Simulation summary

Calculations on Mg5Pt6Y (No. 10) with DFT-r2SCAN yield a modulus of elasticity in shear of 55.9 GPa, a Young's modulus of 147 GPa, a Poisson's ratio ν of 0.31, a volumetric mass density of 11.6 g/cm^3, an incompressibility K of 131 GPa and a universal anisotropy index (5G_V/G_R + K_V/K_R − 6) of 0.50. Calculations on MgNb4Pt5 (No. 123) with DFT-r2SCAN yield a modulus of elasticity in shear of 115 GPa, a Young's modulus of 292 GPa, a Poisson's ratio ν of 0.28, a volumetric mass density of 14.2 g/cm^3, an incompressibility K of 217 GPa and a universal anisotropy index (5G_V/G_R + K_V/K_R − 6) of 0.70. With DFT-r2SCAN, we obtain for As12Ru4Sr skutterudite a modulus of elasticity in shear of 78.0 GPa, a Young's modulus of 195 GPa, a Poisson's ratio ν of 0.25, a volumetric mass density of 7.38 g/cm^3, an incompressibility K of 132 GPa and a universal anisotropy index (5G_V/G_R + K_V/K_R − 6) of 0.01. Calculations on ordered Hf0.25Zr1.75O3S (No. 4) with DFT-r2SCAN yield a modulus of elasticity in shear of 97 GPa and a Young's modulus of 250 GPa. With DFT-r2SCAN, we obtain for Na2Si3O7 (C2/c) a modulus of elasticity in shear of 73.9 GPa, a Young's modulus of 182 GPa, a Poisson's ratio ν of 0.23, a volumetric mass density of 3.31 g/cm^3, an incompressibility K of 104 GPa and a universal anisotropy index (5G_V/G_R + K_V/K_R − 6) of 0.96. With r2SCAN+rVV10, we obtain for TaTe3 (No. 63) a modulus of elasticity in shear of 27 GPa and a Young's modulus of 67 GPa. Calculations on NaO5PTe (No. 2) with DFT-r2SCAN yield a modulus of elasticity in shear of 26.0 GPa, a Young's modulus of 64.1 GPa, a Poisson's ratio ν of 0.23, a volumetric mass density of 4.09 g/cm^3, an incompressibility K of 29.5 GPa and a universal anisotropy index (5G_V/G_R + K_V/K_R − 6) of 5.7. With DFT-r2SCAN, we obtain for RuTi2V2 (No. 139) a modulus of elasticity in shear of 80 GPa and a Young's modulus of 204 GPa.